Simulation summary

Task: estimate the r2SCAN result for Ba2SnB6O6S6 (R-3).
Answer: ρ 2.89 g cm⁻³, decomposition energy (negative if stable) 61 meV/atom and E_coh 5.60 eV/atom

Task: estimate the r2SCAN+U result for monoclinic Sr₆Y₃Cu₈FeO₂₂ (P2/m, No. 10).
Answer: average partial charge on strontium by Bader partitioning 1.62 e, average partial charge on yttrium by Bader partitioning 2.24 e, average partial charge on copper by Bader partitioning 1.15 e, average partial charge on iron by Bader partitioning 1.94 e and average partial charge on oxygen by Bader partitioning -1.26 e

Q: What does r2SCAN give for tetragonal BaRhCuSb₂ (P4/nmm, No. 129)?
A: The Sb 5s electron count per atom (filled states) is 1.7, the barycentre of the filled part of the Sb 5s band referenced to the Fermi energy is -9.72 eV, the Sb 5p electron count per atom (filled states) is 3.8 and the barycentre of the filled part of the Sb 5p band referenced to the Fermi energy is -3.32 eV.

Task: estimate the r2SCAN+rVV10 result for Sc3Sb2Te (Immm).
Answer: elastic stiffness C44 31.2 GPa, elastic stiffness C55 71.5 GPa and elastic stiffness C66 31.1 GPa

Task: estimate the r2SCAN+U result for FeF3 (Pm-3m).
Answer: Vzz(Fe) 0.00 ×10²¹ V/m², Vzz(F) 12.9 ×10²¹ V/m² and (Vxx − Vyy)/Vzz at the F site 0.00

Q: What does r2SCAN+rVV10 give for trigonal TlPu₂Br₆ (P-31m, No. 162)?
A: The enthalpy of formation is -1.69 eV/atom.

Q: What does r2SCAN give for HfNi4Ga (F-43m)?
A: The volume is 12.6 Å³/atom.

Task: estimate the r2SCAN result for orthorhombic Sr₃Rh₂Ga₉ (Immm, No. 71).
Answer: real part of the dielectric constant at a wavelength of 633 nm -2.0 and ε″(633 nm) 20